Calculated properties

When C2Nb5 (space group C2/c) is calculated with r2SCAN, the second-order elastic constant C11 is 338 GPa, the second-order elastic constant C12 is 143 GPa, the second-order elastic constant C13 is 189 GPa, the second-order elastic constant C22 is 373 GPa, the second-order elastic constant C23 is 153 GPa and the second-order elastic constant C33 is 312 GPa.

We ran r2SCAN on CSe5Y6 (space group C2/m) and found that its second-order elastic constant C11 is 146 GPa, its second-order elastic constant C12 is 46.4 GPa, its second-order elastic constant C13 is 58.3 GPa, its second-order elastic constant C22 is 142 GPa, its second-order elastic constant C23 is 56.6 GPa and its second-order elastic constant C33 is 132 GPa.

We ran r²SCAN+rVV10 on S2TeY4 (space group R-3m) and found that its second-order elastic constant C11 is 131 GPa, its second-order elastic constant C12 is 27.4 GPa, its second-order elastic constant C13 is 56.7 GPa, its second-order elastic constant C33 is 125 GPa, its second-order elastic constant C44 is 45.7 GPa and its second-order elastic constant C14 is 20.5 GPa.

When OTi3 (space group Cmmm) is calculated with r2SCAN, the second-order elastic constant C44 is 69.0 GPa, the second-order elastic constant C55 is 99.1 GPa and the second-order elastic constant C66 is 116 GPa.

We ran r2SCAN on AuBa3Pt2 (space group Cmmm) and found that its second-order elastic constant C11 is 66.7 GPa, its second-order elastic constant C12 is 38.0 GPa, its second-order elastic constant C13 is 29.6 GPa, its second-order elastic constant C22 is 71.9 GPa, its second-order elastic constant C23 is 31.4 GPa and its second-order elastic constant C33 is 78.3 GPa.

We ran r²SCAN+rVV10 on AgCsS3Te (space group P2_1/c) and found that its second-order elastic constant C46 is -2.0 GPa.

We ran r2SCAN on MoRu3V2 (space group P4/mmm) and found that its second-order elastic constant C11 is 397 GPa, its second-order elastic constant C12 is 174 GPa, its second-order elastic constant C13 is 225 GPa, its second-order elastic constant C33 is 372 GPa, its second-order elastic constant C44 is 106 GPa and its second-order elastic constant C66 is 98.5 GPa.

We ran r2SCAN on FeMn3 (space group P4/mmm) and found that its second-order elastic constant C11 is 225 GPa, its second-order elastic constant C12 is -2.6 GPa, its second-order elastic constant C13 is 59.5 GPa, its second-order elastic constant C33 is 127 GPa, its second-order elastic constant C44 is 101 GPa and its second-order elastic constant C66 is 47.6 GPa.

We ran r2SCAN on melilite-type Be2F7LiNa2 and found that its second-order elastic constant C11 is 68.4 GPa, its second-order elastic constant C12 is 38.2 GPa, its second-order elastic constant C13 is 24.5 GPa, its second-order elastic constant C33 is 71.7 GPa, its second-order elastic constant C44 is 11.1 GPa and its second-order elastic constant C66 is 27.1 GPa.

We ran r2SCAN on In6MoO12 (space group R-3) and found that its second-order elastic constant C11 is 248 GPa, its second-order elastic constant C12 is 132 GPa, its second-order elastic constant C13 is 126 GPa, its second-order elastic constant C33 is 289 GPa, its second-order elastic constant C44 is 79.6 GPa and its second-order elastic constant C14 is -15.0 GPa.

When O8SnW2 (space group P2/c) is calculated with r2SCAN, the second-order elastic constant C44 is 63.0 GPa, the second-order elastic constant C55 is 60.6 GPa, the second-order elastic constant C66 is 58.6 GPa, the second-order elastic constant C15 is -16.1 GPa, the second-order elastic constant C25 is -3.4 GPa and the second-order elastic constant C35 is -11.0 GPa.

We ran r²SCAN+U on BaCrF8In2 (space group P-1) and found that its second-order elastic constant C44 is 18.6 GPa, its second-order elastic constant C55 is 21.3 GPa, its second-order elastic constant C66 is 28.1 GPa, its second-order elastic constant C14 is 0.1 GPa, its second-order elastic constant C15 is -12.9 GPa and its second-order elastic constant C16 is -10.2 GPa.